DFT (PBE) gives LaCoSi [#198] a net moment of 0.00 μB/formula unit.
PBE+U gives Gd₃Mn₂C₆ [#176] a total magnetic moment of 18.66 μB per formula unit.